First-principles data

ThNF [P4/nmm], temperature: 300 / DFT-PBEsol / relative contribution of four-phonon processes to the scattering of heat-carrying modes at 300 K, from the Boltzmann transport equation with the PBEsol functional 7 % / mean free path at which the normalised cumulative κph reaches 0.5 at 300 K in PBEsol BTE calculations 7.6 nm
YZnAsO [P4/nmm], temperature: 300 / DFT-PBEsol / relative contribution of four-phonon processes to the scattering of heat-carrying modes at 300 K, from the Boltzmann transport equation with the PBEsol functional 8 % / mean free path at which the normalised cumulative κph reaches 0.5 at 300 K in PBEsol BTE calculations 12.9 nm
CeThO4 [R-3m], temperature: 300 / DFT-PBEsol / relative contribution of four-phonon processes to the scattering of heat-carrying modes at 300 K, from the Boltzmann transport equation with the PBEsol functional 3 % / mean free path at which the normalised cumulative κph reaches 0.5 at 300 K in PBEsol BTE calculations 24.5 nm